Compound & Symmetry & System & Theory & Result \\
\hline
LiB & R$\bar{3}$m, No. 166 & - & phonons alone in r2SCAN, at 300 K & electron mean free path λ at 300 K (r2SCAN) 9.5 nm \\
CaF2-type In$_2$Pt & - & - & PBE & formation enthalpy -0.47 eV per atom \\
Si & Fd$\bar{3}$m, No. 227 & temperature: 300 & PET-OMAD, anharmonic (SCPH), static frequency at 300 K, on a structure that the potential relaxed and DFT didn't & static frequency of the lowest Γ-point optical phonon at 300 K from SCPH with a machine-learned potential 493 1/cm \\
Os$_4$SrCsP$_4$ & P4/mmm, No. 123 & - & PET-OMAD & (∂P/∂T)_V at 300 K (MLIP) 2.48 MPa/K \\
KAg$_3$CdC$_6$N$_6$ & C2, No. 5 & - & r²SCAN & magnetic moment per atom 0.00 μ_B/atom \\
AuRbF$_4$ & I4/mcm, No. 140 & - & r²SCAN & electronic dielectric permittivity ε$_{el}$ (r2SCAN meta-GGA) 2.24 \\
LiCoAs & P4/nmm & - & r²SCAN & volume 14.0 Å3/atom \\
CaCd2As2 & P-3m1 & - & PET-OMAD-S (machine-learned potential) & Hill shear modulus 29.61 GPa; VRH-averaged elastic modulus E 75.07 GPa; elastic stiffness constant C$_{11}$ 107.3 GPa; elastic stiffness constant C$_{12}$ 41.61 GPa; elastic stiffness constant C$_{13}$ 29.78 GPa; elastic stiffness constant C$_{33}$ 76.89 GPa \\
BaK$_2$Ge$_4$ & R3m, No. 160 & - & r²SCAN & mass density 3.62 g/cm³; cohesive energy of the solid 3.12 eV per atom \\
Pt$_5$La & P6/mmm, No. 191 & - & PET-MAD-S 1.6 (machine-learned potential) & formation enthalpy -0.84 eV per atom \\
La2O2Se & P-3m1 & +2.25% uniaxial strain along [0001] & BLYP & electron effective mass 0.88 m0 \\
B$_3$N$_2$P & Imm2, No. 44 & - & PET-OMAD-S (machine-learned potential) & Θ$_D$ (elastic) 1338 K \\